DD-RSH-CAM with spin-orbit coupling run on PbB2O3F2 (space group P31m) finished: calculated excess of the least direct gap over the band gap by DD-RSH-CAM = 0.23 eV
vdW-DF-cx run on monoclinic HfO2 (space group P21/c), +1.5% biaxial strain in the (001) plane (remark: doubtful) finished: hole mass (harmonic mean over directions) = 2.401 m_e
DFT (LDA) run on ordered Zn0.75Cd0.25O (space group No. 221) (remark: doubtful: the cell and its end members may not have kept one structure) finished: energy of mixing from CdO and ZnO in the Fm-3m structure = 109.3 meV/atom
r2SCANh run on Li4Ni3FeO8 (space group No. 2) finished: volume = 8.4 Å³ per atom